Calculated properties

| Formula | Symmetry | Case | Method | Average Poisson strain [%] |
|---|---|---|---|---|
| AlO6V3 | R3, #146 | [0001] axis strained uniaxially by +2.4% | PBE | -0.748 |
| tetragonal platinum(II) sulfide | - | [001] axis strained uniaxially by -1.5% | PBEsol | 0.758 |
| AuGeLa | P63mc, #186 | [0001] axis strained uniaxially by +0.8% | r²SCAN | -0.208 |
| PdTe2 | P-3m1 | -1.5% uniaxial strain along [11-20] | PBEsol | 0.564 |